Simulation summary

Calculations on AlGa3N2As2 (Fmm2, No. 42) with GGA-PBEsol yield a volume of the conventional unit cell of 518.1 Å³ and a number of formula units Z of 4.

With r²SCAN, we obtain for HgAgPd4Y (Cmmm, No. 65) a volume of the conventional unit cell of 484.4 Å³ and a number of formula units Z of 4.

With GGA-PBEsol, we obtain for PbTi2BaO6 (P4/mmm, No. 123) a volume of the conventional unit cell of 123.0 Å³ and a number of formula units Z of 1.

Calculations on FeTiLa2O6 (P4/mmm, No. 123) with GGA-PBE yield a volume of the conventional unit cell (Z = 1) of 121.2 Å³.